First-principles data

Rb3FeH6 [Fm-3m] by r²SCAN (remark: another spin order may be lower) -> total spin moment 1.0 μB per formula unit
SrCaCd [P4/mbm] by r²SCAN -> total spin moment 0.00 μB per formula unit
RhPS [P213] by r²SCAN -> total spin moment 0.00 μB per formula unit
CoNiAlSi2 [P3m1] by r²SCAN -> total spin moment 0.00 μB per formula unit
CrPt2Pd [P4/mmm] by LDA+SOC (remark: other calculations of this phase find no net moment) -> total spin moment 2.57 μB per formula unit
Sc4CoGe8 [Pmm2] by r²SCAN -> total spin moment 0.00 μB per formula unit
Sc2Cr4Ga3N3 [C2/c] by r²SCAN -> total spin moment 0.00 μB per formula unit
ThIrGe [P-62m] by r²SCAN -> total spin moment 0.00 μB per formula unit
Ba2ZnI4F2 [P-4m2] by r²SCAN -> total spin moment 0.00 μB per formula unit
Al4SiC4 [I4/m] by r²SCAN -> total spin moment 0.00 μB per formula unit
ZnSiN2 [R-3m] by r²SCAN -> total spin moment 0.00 μB per formula unit
CsAcW2O7 [P4/mmm] by r2SCAN+U -> total spin moment 0.00 μB per formula unit
Mg4Mn3Ni6Sb7 [R3] by r²SCAN -> total spin moment 11.91 μB per formula unit
SrCaAg2P2 [P-3m1] by r2SCAN+rVV10 -> total spin moment 0.00 μB per formula unit
C16H28CuN4O14 [P-1] by r2SCAN+rVV10 -> total spin moment 1.00 μB per formula unit
Ti2CuZn3 [P63/mmc] by r²SCAN -> total spin moment 2.85 μB per formula unit